Compound & Space group & Theory & Result \\
\hline
Mg$_{5}$AgIn$_{2}$ & Imm2 & r2SCAN meta-GGA & colour CIELAB (L*) 93; colour CIELAB (a*) 1; colour CIELAB (b*) 0.00; colour CIELAB (C*) 1 \\
Cu$_{2}$InGaTe$_{4}$ & I$\bar{4}$2m & r²SCAN+rVV10 & band centre from the valence band top (filled shells, Ga 4s) -7.50 eV; electrons per atom (filled shells, Ga 4p) 1.9; electrons per atom (filled shells, Te 5s) 1.7; band centre from the valence band top (filled shells, Te 5s) -11.84 eV; electrons per atom (filled shells, Te 5p) 4.4; band centre from the valence band top (filled shells, Te 5p) -3.36 eV \\